First-principles data

We ran r2SCAN on Bi3SbO7 (P-1) and found that its conventional cell volume is 330.9 Å³, its number of formula units Z is 2 and its volume per atom is 15.04 Å³. We ran PBEsol on ZrGe (Cmcm) and found that its conventional cell volume is 146.4 Å³, its number of formula units Z is 4 and its volume per atom is 18.29 Å³.